First-principles data

[r2SCAN+D4] TiMoS (P4/nmm): net moment = 0.00 μB per formula unit
[DFT (r2SCAN)] MnB4 (Im-3m): net moment = 0.00 μB per formula unit
[DFT (PBEsol)] MgAlSiN3 (P2_1): net moment = 0.00 μB per formula unit
[DFT (r2SCAN)] BaCaV4N8 (P-31m): net moment = 0.00 μB per formula unit
[DFT (r2SCAN)] BaIr4B4 (P4_2/n): net moment = 0.00 μB per formula unit
[DFT (PBE)] RuS2 (P-3m1) (remark: another spin order may be lower): net moment = 0.54 μB per formula unit
[DFT (r2SCAN)] CuZn3 (P6_3/mmc): net moment = 0.00 μB per formula unit
[DFT (r2SCAN)] La5Co2Al2 (Pbam): net moment = 0.00 μB per formula unit
[DFT (r2SCAN)] Cu2WO5 (P-1): net moment = 0.00 μB per formula unit
[hybrid DFT (HSE06)] LiCuGe2Te3 (Cm): net moment = 0.00 μB per formula unit
[DFT (r2SCAN)] Sr2Ge3 (Cmcm): net moment = 0.00 μB per formula unit
[r2SCAN+rVV10] Gd3Mg2Au5 (R-3m): net moment = 0.00 μB per formula unit
[r2SCAN+rVV10] HfTeSe4 (Cmc2_1): net moment = 0.00 μB per formula unit
[r2SCAN+rVV10] BiIrS3 (Pnma): net moment = 0.00 μB per formula unit
[r2SCAN+rVV10] CrP2S6 (R3): net moment = 2.00 μB per formula unit
[DFT (PBEsol)] cubic CrN (remark: not the ground state): net moment = 1.85 μB per formula unit